Computed values

## Ca4Sn3As5 in Cm, monoclinic
r²SCAN+SOC results
conventional cell volume (24 atoms): 602.1 Å³

## Zr3Al in Pm-3m
vdW-DF-cx results
conventional cell volume (Z = 1): 81.64 Å³

## beta-Si3N4 in P63/m, hexagonal
DFT-PBE results
conventional cell volume (Z = 2): 148.8 Å³

## spinel CdCo2O4
r²SCAN+U results
conventional cell volume (Z = 8): 583.0 Å³

## La4ZnTe3 in Cmmm
r²SCAN+rVV10 results
conventional cell volume: 528.8 Å³
number of formula units Z: 2

## Ba2SH2 in P-3m1, trigonal
DFT-PBEsol results
conventional cell volume: 124.7 Å³
number of atoms in the cell: 5

## LaYTiO5 in P21/m, monoclinic
DFT-r2SCAN results
conventional cell volume (32 atoms): 462.1 Å³
volume per atom: 14.44 Å³

## Cr47FeC48 in P-62m, hexagonal
DFT-r2SCAN results
conventional cell volume: 784.3 Å³
number of formula units Z: 1
volume per atom: 8.170 Å³

## Ba2CuO3 in Immm, orthorhombic
SCAN results
conventional cell volume (Z = 2): 203.4 Å³
volume per atom: 16.95 Å³

## TlSbO3 in Fd-3m, cubic
DFT-r2SCAN results
conventional cell volume: 1198 Å³
number of atoms in the cell: 80
volume per atom: 14.97 Å³

## SrNi4Si4 in I4/m, tetragonal
DFT-r2SCAN results
conventional cell volume (18 atoms): 267.5 Å³

## MnTcBr6 in P-31m
r²SCANh results
conventional cell volume (8 atoms): 254.2 Å³

## Ca2CdSb2 in Cmc21
r²SCAN+rVV10 results
conventional cell volume (20 atoms): 586.0 Å³

## CeTh2O6 in I4/mmm, tetragonal
DFT-r2SCAN results
conventional cell volume (18 atoms): 256.5 Å³

## BaRh2SnGe in P4/nmm, tetragonal
DFT-r2SCAN results
conventional cell volume: 228.8 Å³
number of atoms in the cell: 10

## HgInSe in R-3m, rhombohedral
r²SCAN+rVV10 results
conventional cell volume (hexagonal axes): 554.6 Å³
number of formula units Z: 6
volume per atom: 30.81 Å³

## LaAg2Zn2 in Fmmm, orthorhombic
DFT-HSE06 results
conventional cell volume (Z = 4): 428.0 Å³
volume per atom: 21.40 Å³

## SrPtGe in P213, cubic
AM05 results
conventional cell volume: 285.4 Å³
number of atoms in the cell: 12
volume per atom: 23.79 Å³

## tetragonal HgO
DFT-HSE06 results
conventional cell volume: 57.00 Å³
number of formula units Z: 2
volume per atom: 14.25 Å³

## Cs2ScHfO3N in P21/m
r²SCAN+rVV10 results
conventional cell volume: 305.9 Å³
number of atoms in the cell: 16
volume per atom: 19.12 Å³

## LaF3 in Pnma, orthorhombic
PET-OMAD-S (machine-learned potential) results
conventional cell volume (Z = 4): 241.8 Å³

## CoPt2Pd2 in I4/mmm, tetragonal
DFT-r2SCAN results
conventional cell volume: 144.1 Å³
number of formula units Z: 2

## Al2S2Se in P-3m1, trigonal
PBE+D3(BJ) results
conventional cell volume (Z = 1): 110.1 Å³

## SiNBr in Pca21, orthorhombic
rev-vdW-DF2 results
conventional cell volume: 228.8 Å³
number of formula units Z: 4

## GeSi2C3 in P3m1, trigonal
DFT-PBEsol results
conventional cell volume (Z = 2): 130.1 Å³
volume per atom: 10.84 Å³

## Cd2SSe in P-4m2, tetragonal
PET-OMat-S (machine-learned potential) results
conventional cell volume (4 atoms): 111.9 Å³

## ScGaO3 in R3c, rhombohedral
DFT-PBEsol results
conventional cell volume (hexagonal axes): 318.6 Å³
number of formula units Z: 6
volume per atom: 10.62 Å³

## CdHg2ZnTe4 in Amm2, orthorhombic
DFT-r2SCAN results
conventional cell volume: 537.5 Å³
number of formula units Z: 2

## LiMgPdGa in F-43m
r²SCAN+rVV10 results
conventional cell volume (16 atoms): 243.2 Å³
volume per atom: 15.20 Å³

## Li4Pd3Ga in R3m, rhombohedral
DFT-r2SCAN results
conventional cell volume (hexagonal axes, Z = 3): 324.5 Å³

## BaSr2Ag12 in Fmmm, orthorhombic
DFT-PBEsol results
conventional cell volume: 1368 Å³
number of formula units Z: 4

## Ca2InSbO6 in C2/m, monoclinic
optPBE-vdW results
conventional cell volume (Z = 2): 263.2 Å³
volume per atom: 13.16 Å³